DFT results

formula & method & cell volume [Å³] & number of formula units Z \\
\hline
β-O3Sb2 & GGA-PBEsol & 325.6 & 4 \\